| Formula | Symmetry | Functional | Result |
|---|---|---|---|
| tetragonal Cd2TeS | P-4m2 | PBEsol+D3(BJ) | cell volume V (4 atoms) 114.6 Å³ |
| monoclinic InAlGaSe3 | Cm | HSE06+D3 | unit cell volume 643.3 Å³; number of formula units Z 4 |
| orthorhombic Ba2SiSe4 | Pnma | HSEsol | unit cell volume 815.1 Å³; number of formula units Z 4 |
| tetragonal ZrTi2Co3 | P4/mmm | r2SCAN meta-GGA | unit cell volume 86.04 Å³; number of atoms in the cell 6; volume per atom 14.34 Å³ |
| tetragonal Sc4PS4 | I4/m | HSE06 hybrid DFT | cell volume (Z = 2) 354.4 Å³ |
| tetragonal HfV3 | P4/mmm | PET-OMat-S (machine-learned potential) | unit cell volume (4 atoms) 62.83 Å³; volume per atom 15.71 Å³ |
| Al3NAs2 | Imm2 | WC | cell volume V 216.4 Å³; number of formula units Z 2 |
| triclinic KCdSbBrCl5 | P1 | PET-OMAD-S (machine-learned potential) | unit cell volume (9 atoms) 280.5 Å³; volume per atom 31.17 Å³ |
| cubic BaSc2F8 | Fm-3m | DFT-LDA | unit cell volume (Z = 4) 1107 Å³ |
| Ag2InNiF8 | P2/m | rev-vdW-DF2 | cell volume (Z = 1) 174.1 Å³; volume per atom 14.51 Å³ |
| rhombohedral Ti4Mn4Al | R-3 | DFT (PBEsol) | unit-cell volume (hexagonal axes) 704.2 Å³; number of formula units Z 6 |
| rhombohedral Sc8CO4N3 | R-3m | r2SCAN meta-GGA | unit cell volume (hexagonal axes, 48 atoms) 544.3 Å³ |
| monoclinic NiTa3S6 | Cm | r2SCANh | volume of the unit cell 352.8 Å³; number of formula units Z 2 |
| trigonal LaH2I | P-3m1 | r2SCAN+D3(BJ) | unit cell volume (Z = 2) 166.4 Å³ |
| monoclinic Fe3Ge2O8 | C2/m | r2SCAN+U | cell volume V (26 atoms) 303.7 Å³ |
| CsKPb2O3 | C2 | r2SCAN+rVV10 | volume of the conventional unit cell (Z = 4) 665.6 Å³ |